Task: estimate the DFT-PBEsol result for the Ca_Nd defect in NdNi2P2 (space group I4/mmm, No. 139) (sublattice concentration 1/5) (remark: doubtful).
Answer: N(E) within ~0.4 eV of EF 1.230 states/eV per atom

Task: estimate the DFT-PBEsol result for AgAuGe2S4Se2 (space group Cm, No. 8).
Answer: N(E) within ~0.4 eV of EF 0.432 states/eV per atom

Q: What does DFT-r2SCAN give for Ca3GaZn2 (space group P-3m1, No. 164) (+1% equibiaxial strain in (10-10), other strain components zero)?
A: The N(E) within ~0.4 eV of EF is 0.539 states/eV per atom, the strain energy Es is 1.108 meV per atom and the avg. in-plane stress (+ = tension) is 0.914 GPa.

Task: estimate the r2SCAN+SOC result for the Zr_Ti defect in Rh7Ti (space group Fm-3m, No. 225) (sublattice concentration 1/4).
Answer: N(E) within ~0.4 eV of EF 0.960 states/eV per atom

Task: estimate the BEEF-vdW result for a neutral Ga vacancy in SrAuZnGa2 (space group I-4m2) (25-atom cell).
Answer: N(E) within ~0.4 eV of EF 0.459 states/eV per atom

Q: What does vdW-DF2 give for Ge2LaNRu2 (space group Fmmm, No. 69)?
A: The N(E) within ~0.4 eV of EF is 0.547 states/eV per atom.

Q: What does DFT-HSE06 give for a neutral Sr interstitial in SrMgIrO6 (space group P312) (27-atom cell) (remark: doubtful: the run may have ended in a false, metastable or unconverged electronic or spin state)?
A: The N(E) within ~0.4 eV of EF is 0.269 states/eV per atom.

Task: estimate the DFT (LDA) result for Mg3Pd2PtY3 (space group P31m, No. 157).
Answer: N(E) within ~0.4 eV of EF 0.729 states/eV per atom

Task: estimate the HSE12s result for CuPd3Y4 (space group Pmm2, No. 25).
Answer: N(E) within ~0.4 eV of EF 0.578 states/eV per atom

Task: estimate the DFT-HSE06 result for Zr substituting for Hf (site 2 of 2) in Hf3Ta4C7 (space group P-1) (1 in 6).
Answer: N(E) within ~0.4 eV of EF 0.225 states/eV per atom

Task: estimate the WC result for Ba2S (space group P4/nmm, No. 129).
Answer: N(E) within ~0.4 eV of EF 0.646 states/eV per atom

Q: What does OFR2 give for the V_Ag⁰ defect in AgAu9Mg2 (space group P4/mmm, No. 123) (48-atom simulation cell)?
A: The N(E) within ~0.4 eV of EF is 0.300 states/eV per atom.

Task: estimate the OFR2 result for the Al_i⁰ defect in Al6IrLa (space group P4/mmm, No. 123) (32-atom simulation cell).
Answer: N(E) within ~0.4 eV of EF 0.324 states/eV per atom

Task: estimate the DFT-PBEsol result for BiS6Sb3 (space group C2/c, No. 15) (remark: doubtful: the cells may differ in a second way, such as a distortion that only some of them made, so their differences needn't come from the stated change).
Answer: N(E) within ~0.4 eV of EF 0.335 states/eV per atom

Q: What does DFT (LDA) give for K2RbS4W (space group I-42m, No. 121)?
A: The N(E) within ~0.4 eV of EF is 0.501 states/eV per atom.

Q: What does BLYP give for Co2NiRuSi8 (space group P4/mmm, No. 123) (+3% (001) biaxial strain)?
A: The N(E) within ~0.4 eV of EF is 0.401 states/eV per atom.

Task: estimate the DFT-HSE06 result for the V_Ge⁰ defect (site 2 of 4) in C2Ge4Si5Sn (space group P3m1, No. 156) (36-atom simulation cell).
Answer: N(E) within ~0.4 eV of EF 0.115 states/eV per atom

Task: estimate the DFT-r2SCAN result for In3Al4P4Sb3 (space group R3m).
Answer: N(E) within ~0.4 eV of EF 0.090 states/eV per atom

Q: What does rVV10 give for Pt4S2Se5Te (space group P3m1, No. 156) (+1% (0001) biaxial strain)?
A: The N(E) within ~0.4 eV of EF is 0.315 states/eV per atom, the strain energy Es is 2.059 meV per atom and the avg. in-plane stress (+ = tension) is 1.487 GPa.

Q: What does DFT-HSE06 give for the Ta_Zr defect in AgAuMgZr (space group F-43m, No. 216) (sublattice concentration 1/8)?
A: The N(E) within ~0.4 eV of EF is 0.363 states/eV per atom.

Task: estimate the v2-sregTM result for the V_Pd⁰ defect (site 3 of 5) in CrGaPd14 (space group P4/mmm, No. 123) (32-atom simulation cell).
Answer: N(E) within ~0.4 eV of EF 1.265 states/eV per atom, spin polarisation near the Fermi level 16.56 % and max. atomic spin moment ms 3.146 μ_B

Task: estimate the DFT-PBEsol result for the Au_Cu defect (site 1 of 4) in zeta-Cu10Sn3 (space group P6_3/m, No. 176) (sublattice concentration 1/20).
Answer: N(E) within ~0.4 eV of EF 0.232 states/eV per atom

Task: estimate the DFT-PBEsol result for Mg2O8V3 (space group C2/m, No. 12).
Answer: N(E) within ~0.4 eV of EF 0.379 states/eV per atom, spin polarisation near the Fermi level 48.09 % and max. atomic spin moment ms 0.799 μ_B

Task: estimate the DFT-r2SCAN result for LuNi4Cd (space group F-43m).
Answer: N(E) within ~0.4 eV of EF 0.792 states/eV per atom